Na2LiNi3O6 (space group P-1) | r2SCAN (remark: other calculations of this phase find no net moment) | net magnetic moment 3.0 μB/formula unit
AgMnTiSe4 (space group Imma) | HISS | magnetic moment per formula unit 0.00 μB
VAl5 intermetallic (space group P6_322) | r2SCAN (remark: other calculations of this phase find no net moment) | magnetic moment 0.83 μB per formula unit
Pu3Cd intermetallic (space group P4mm) | HSE06 | total spin moment per formula unit 0.00 μB